Computed values

With revPBE+D3(BJ), we obtain for the (11-20) surface of KHgSb [P63/mmc] (7.2 Å film) a surface electron affinity of 3.4 eV.
With r²SCAN, we obtain for lead fluoride (PbF3) [R-3] a calculated band gap of 2.8 eV.
Calculations on Li2Mg2Te3 [R-3m] with r2SCAN+rVV10 yield a volume of 29 Å³ per atom.
With PET-OMAD, anharmonic (SCPH) (on a structure that the potential relaxed and DFT didn't), we obtain for BiF3 (bismuth trifluoride) [P63/mmc] (temperature: 300) a lowest static frequency in the superlattice at 300 K by SCPH in a learned potential of -66 cm⁻¹, a static frequency of the softest mode that doubles the cell at 300 K by SCPH in a learned potential of -38 cm⁻¹ and an anharmonicity σ at 300 K by SCPH in a learned potential of 0.55.
Calculations on NaBeAs [P63/mmc] with GW (G0W0@r2SCAN) yield a calculated band gap of 2.5 eV.
Calculations on intermetallic LiGa2Sn [Fm-3m] with GGA-PBEsol (remark: doubtful) yield a density of states within about 0.2 eV of the Fermi level of 0.506 states/eV per atom and a mean Fermi velocity of 8.438 10⁵ m/s.
With GGA-PBEsol, we obtain for Hf2MoC2N [I4mm] a lowest optical phonon at the zone centre (negative if imaginary) of 125.9 cm⁻¹.
With r²SCAN, we obtain for lanthanum aluminum arsenide (LaAl2As2) [P-3m1] a volume of 23 Å³ per atom.
Calculations on a sheet of In2Ga2SeSTe2 with HSE06@PBE (remark: doubtful) yield an ionization potential of 5.8 eV.
Calculations on NaBF4 (sodium tetrafluoroborate) [I-42m] with r²SCAN (remark: without LO-TO splitting) yield a highest zone-center phonon frequency of 1036 cm⁻¹.
With GGA-PBE, we obtain for Zr3Pd [P4/mmm] a volume of 21 Å³ per atom.
Calculations on barium lutetium oxide (Ba3Lu2O6) [R-3c] with GGA-PBEsol yield a calculated least direct gap of 3.25 eV.
Calculations on thallium manganese selenide (TlMnSe2) [P-3m1] with r²SCAN yield a largest atomic moment of 4.02 μB, a magnetisation of 0.49 T, a size of the spin polarisation at Fermi level of 92 % and a lead of parallel spins over the best other order of 72 meV per magnetic atom.
With PET-OMAD-S (machine-learned potential), we obtain for AlBAs2 [P-4m2] (+2% isotropic strain within the (001) plane) an energy relative to the unstrained cell of 6.693 meV/atom and a mean in-plane stress, positive in tension of 2.885 GPa.
Calculations on ordered KCl0.5Br0.5 [R-3m] (+2.25% biaxial strain in (0001), no Poisson relaxation) with SCAN yield a calculated band gap of 5.2 eV.
Calculations on LiGeBr3 [Pnma] with r²SCAN yield an electronic permittivity of 4.42.
With r²SCAN, we obtain for aluminum tungsten nitride (AlWN3) [Cc] a formation energy of -0.8 eV per atom.
Calculations on intermetallic LiCaAg [Pnma] with GGA-PBEsol yield a formation energy of -0.2 eV per atom.
Calculations on ordered Na1.75Li0.25S [P-43m] with GGA-PBEsol yield a static dielectric constant of 8.
With r²SCAN, we obtain for intermetallic LaGdAl4 [F-43m] a largest atomic moment of 7.33 μB, a magnetisation of 0.70 T, a size of the spin polarisation at Fermi level of 32 % and a lead of parallel spins over the best other order of 18 meV per magnetic atom.
Calculations on Li2WTcO6 [Pc] with r2SCAN+U yield a density of 6.40 g/cm³.
Calculations on calcium manganese oxide (Ca4MnO5) [R-3m] with r²SCAN yield a formation energy of -2.9 eV per atom.
Calculations on a (11-20) slab of SrCaSTe [R3m] (4.4 Å thick) with PBE0@PBE yield a calculated band gap of 3.9 eV.
Calculations on cesium lead selenide (Cs2PbSe2) [Ibam] with r2SCAN+rVV10 yield a density of 4.94 g/cm³, an energy above competing phases of 48 meV/atom and a cohesive energy of 3.07 eV/atom.